{"compound": "Pt2SnO6", "space_group": "C2/m", "method": "HSE06", "calculated band gap [eV]": 3.3}
{"compound": "TiSnPt2Se8", "space_group": "Cm", "system": "free-standing 2D crystal, layer count 2", "method": "mBEEF", "calculated band gap [eV]": 0.8}